Calculated properties

HSE06 run on AgGaSiTe4 (I-4) finished: computed smallest direct gap = 2.15 eV
HSE06 run on K2GeO2F2 (I4/mmm) finished: computed smallest direct gap = 3.60 eV
HSE06 run on SrCaNCl (Imma) finished: computed smallest direct gap = 2.45 eV
r2SCAN run on AlF3 (Cmmm) finished: computed smallest direct gap = 8.90 eV; vs measured: AlF3 (R-3c): band gap 11.0 eV (approximate value)
HSE06 run on KNaTeO4 (Pmc21) finished: computed smallest direct gap = 3.50 eV
HSE06 run on thallium barium niobium oxide TlBa2NbO6 (Fm-3m) finished: computed smallest direct gap = 4.09 eV, crystallographic density D_x = 7.49 g/cm³, energy above the convex hull of competing phases = -23 meV atom⁻¹
HSE06 run on gold scandium chloride Au3ScCl6 (R-3) finished: computed smallest direct gap = 2.81 eV, computed band gap with SOC = 2.48 eV
HSE06 run on K4Sc3SbS8 (C2/m) finished: computed smallest direct gap = 2.42 eV
r2SCAN run on AgCrGeS4 (P2/m) finished: computed smallest direct gap = 0.82 eV
HSE06 run on Li6NBr3 (Fm-3m) finished: computed smallest direct gap = 3.55 eV
HSE06 run on vanadium oxyhydroxide (VO(OH)) (Pmn21) finished: computed smallest direct gap = 2.50 eV
HSE06 run on aluminum iridium sulfide AlIrS3 (Pna21) finished: computed smallest direct gap = 2.48 eV